Y6C2ON2 (space group C2/m) by DFT (r2SCAN) -> number of interstitial electrons per formula unit 0.56